Computed values

With G0W0 with spin-orbit coupling, we obtain for SrNb2Sb2O9 [I4/mmm] a calculated VBM–CBM gap of 2.82 eV.
Calculations on Dy5Si3C [P6_3/mcm, No. 193] with DFT (r2SCAN) yield an electronic DOS at the Fermi energy of 0.73 per eV per atom.
Calculations on Sc12Fe6Sb [Im-3, No. 204] with DFT (r2SCAN) yield an unsigned on-site spin magnetic moment (Sc, w/ SOC) of 0.20 μ_B, an unsigned on-site spin magnetic moment (Fe, w/ SOC) of 2.00 μ_B and a total spin mag. moment incl. SO coupling of 7.29 μB per formula unit.
Calculations on the Fe3Al2Si3(001) (P-1)/Th2N2Te(101) (I4/mmm) heterojunction with r2SCAN+rVV10 with HSE06 band edges yield a VBO (Fe3Al2Si3 relative to Th2N2Te) of 0.99 eV and a CBO (Fe3Al2Si3 relative to Th2N2Te) of -0.05 eV.
With DFT (r2SCAN), we obtain for SnGeS4 [I-4, No. 82] a softest optical mode frequency at q = 0 (negative if unstable) of 86.79 cm⁻¹.
With DFT (PBEsol), we obtain for AlBiO4 [Cmmm, No. 65] a formation energy per atom of -1.78 eV per atom.
With MACE-MPA-0 (machine-learned potential), we obtain for Pb3SnSe2Te2 [Cm, No. 8] an average volume per atom of 32.3 A^3/atom.
With DFT (r2SCAN), we obtain for the pyrite FeS2 (211) surface (NM calculation) (remark: may be polar) a surface energy of 1.51 J/m2.
Calculations on the Mössbauer hyperfine parameters of 99Ru in Ti9Fe2Ru18B8 [P4/mbm, No. 127] with DFT (r2SCAN) yield a ⟨δ⟩ relative to Ru metal of -0.12 mm/s.
With DFT (r2SCAN), we obtain for Re5Ga [Cmmm, No. 65] (-3% (100) biaxial strain) a softest optical mode frequency at q = 0 (negative if unstable) of 92.92 cm⁻¹.
Calculations on Na3Y3MoO8 [C2/m] with r2SCAN+U shifted to the HSE06 gap yield a calculated optical absorption onset relative to Eg of 1.82 eV, a direct optical absorption onset E_onset at 10 μm⁻¹ of 4.12 eV, a linear absorption coefficient (direct transitions, 589 nm) of 0.062 per μm and an ideal solar conversion efficiency of a 0.5 micron thick PV cell without phonon-assisted absorption of 1.0 %.
Calculations on Fe3Co [Cmme, No. 67] with DFT (r2SCAN) yield a NN Fe–Co separation of 2.43 Å and a shortest Fe–Fe bond length of 2.47 Å.
With an independent-particle absorption spectrum (r2SCAN, shifted to HSE06's gap), we obtain for BaY2Te4 [Pnma] (gap: HSE06, wavelength: 750, thickness: 500) a calculated offset of the absorption edge above Eg of 0.72 eV, a n(750 nm) of 2.91 and a birefringence (λ = 750 nm) of 0.083.
Calculations on HfV2SiC4 [P3m1] (at 8 GPa) with PBEsol+DMFT yield a long-time d-shell moment in the paramagnet (maximum over sites) of 0.297 μ_B, a maximum equal-time d-shell moment of 1.726 μ_B and an effective mass enhancement of 1.219.
With DFT (r2SCAN), we obtain for V2Ru [C2/m, No. 12] an average QTAIM charge of V of 0.68 e and an average QTAIM charge of Ru of -1.36 e.
With hybrid DFT (HSE06), we obtain for the corundum-type Ga2O3 (01-12) surface (top layer O, then Ga, from the bulk band edges) a surface ionization potential (IP) of 7.93 eV.
With r2SCAN+rVV10, we obtain for Sn in dilute solid solution in SrMnBi2 [I4/mmm, No. 139] (remark: it replaces Bi; with a chemical potential of -0.29 eV for the replaced atom) a dissolution energy from the elemental solute of 0.14 eV.
Calculations on Pd3AuSb6Te2 [R-3] with DFT (r2SCAN) yield a G-modulus of 35.8 GPa, a modulus of elasticity of 94.7 GPa, a Poisson's ratio σ of 0.32, a density ρ of 8.65 g/cc, a bulk modulus B of 88.0 GPa and a universal anisotropic index of 0.47.
With DFT (r2SCAN), we obtain for Zr2Al3 [P4/m] an electronic DOS in a window of about ±0.2 eV centered on the Fermi energy of 0.483 states/eV per atom.
With r2SCAN+U+rVV10, we obtain for CsMnAcBr6 [P-31c, No. 163] a VBM offset between the two spin channels of 0.61 eV and a CBM offset between the two spin channels of 0.25 eV.
With DFT (r2SCAN), we obtain for SrCuP2 [Fmm2, No. 42] a ρλ figure of merit along the worst transport axis of 131 ×10⁻¹⁶ Ω m².
With hybrid DFT (HSE06), we obtain for Y5CuTe4 [I4/m] a calculated VBM–CBM gap of 0.00 eV.
Calculations on a phosphorus vacancy (V_{P}) in Ba3(BO3)P [P6_3/mmc, No. 194] with r2SCAN with HSE06 band edges (remark: further charges may be stable) yield a trap level Et − Ev (2+/1+) of 0.89 eV and a trap depth Ec − Et (2+/1+) of 1.38 eV.
With DFT (r2SCAN), we obtain for LaIr3P [I4mm, No. 107] a 11 component of the elastic stiffness tensor in Voigt notation of 287 GPa, a 12 component of the elastic stiffness tensor in Voigt notation of 162 GPa, a 13 component of the elastic stiffness tensor in Voigt notation of 163 GPa, a 33 component of the elastic stiffness tensor in Voigt notation of 311 GPa, a 44 component of the elastic stiffness tensor in Voigt notation of 81.0 GPa and a 66 component of the elastic stiffness tensor in Voigt notation of 108 GPa.